Calculated properties

PdO2 (P63mc) by r2SCAN+rVV10 → number of electrons in occupied 4d states per Pd atom 7.9, VBM-referenced center of mass of the occupied Pd 4d partial DOS -3.77 eV, number of electrons in occupied 2p states per O atom 4.7, VBM-referenced center of mass of the occupied O 2p partial DOS -3.45 eV
K2SrBe2F8 (R-3m) by DFT (r2SCAN) → electric field gradient Vzz at K -1.64 ×10²¹ V/m², potassium electric field gradient (EFG) asymmetry parameter 0.00, K quadrupolar coupling constant CQ (absolute value) 2.40 MHz, highest K NQR frequency 1.20 MHz, electric field gradient Vzz at Sr -10.0 ×10²¹ V/m², strontium electric field gradient (EFG) asymmetry parameter 0.00